Cs₂TaTlPo₄ (#121)
functional: r2SCAN+rVV10
mass per unit volume: 6.98 g/cm^3
signed distance to the hull of all other phases (positive above): 13 meV per atom
cohesive energy per atom: 3.32 eV atom⁻¹

Li₇Cu₄Si₄ (#115)
functional: r²SCAN
mean atomic volume: 12.7 Å^3/atom

Cs₂CoCrS₄ (#70)
functional: r2SCAN+rVV10
mean atomic volume: 28.1 Å^3/atom

Ca₂Be₇N₆ (#146)
functional: r²SCAN
mass per unit volume: 2.88 g/cm^3
signed distance to the hull of all other phases (positive above): 104 meV per atom
cohesive energy per atom: 5.12 eV atom⁻¹